First-principles data

We ran GGA-PBEsol on Cu2VNbGe4 [P4mm] and found that its cell volume V is 114.3 Å³ and its number of atoms in the cell is 8.

When Ru2CdTe [Fm-3m] is calculated with r²SCAN, the cell volume V (16 atoms) is 263.8 Å³.

We ran MACE-MPA-0+D3(BJ) (machine-learned potential) on CdZn4Se4Te [Imm2] and found that its cell volume V is 499.7 Å³ and its number of formula units Z is 2.

When Li4NH [I41/a] is calculated with r²SCAN, the cell volume V (24 atoms) is 230.2 Å³.

We ran r²SCAN on ZrFe4Hf [F-43m] and found that its cell volume V (24 atoms) is 352.7 Å³.

We ran r²SCAN on LiBeSb [F-43m] and found that its cell volume V is 203.5 Å³ and its number of atoms in the cell is 12.

When Cu2Zn2Al4Te9 [C2] is calculated with r²SCAN+rVV10, the cell volume V is 971.4 Å³ and the number of formula units Z is 2.

We ran r²SCAN on Ga2ZnTi [P4/mmm] and found that its cell volume V (Z = 1) is 59.36 Å³.

We ran r²SCAN+U on Ca5CuO6 [C2/m] and found that its cell volume V (24 atoms) is 313.7 Å³.

When ZrO2 [P42/nmc] is calculated with rigid-ion Morse (force field) (remark: doubtful), the cell volume V (Z = 2) is 66.03 Å³.

When PtNi [P-6m2] is calculated with PET-OMat-S (machine-learned potential), the cell volume V (2 atoms) is 27.06 Å³.

We ran GGA-PBEsol on AlTi3Ag3Co [C222] and found that its cell volume V (16 atoms) is 246.0 Å³.

When Zr4CoGa3 [Pmm2] is calculated with r²SCAN, the cell volume V is 149.0 Å³, the number of atoms in the cell is 8 and the volume per atom is 18.62 Å³.

We ran Stillinger-Weber (force field) on Zn5S3Se2 [R3m] and found that its cell volume V (hexagonal axes) is 632.8 Å³, its number of formula units Z is 3 and its volume per atom is 21.09 Å³.

When Cu2La2Ba2TlO9 [I4/mmm] is calculated with r²SCAN, the cell volume V is 461.8 Å³, the number of formula units Z is 2 and the volume per atom is 14.43 Å³.

We ran MACE-MPA-0 (machine-learned potential) on CuY2O4 [I4/mmm] and found that its cell volume V (14 atoms) is 178.4 Å³.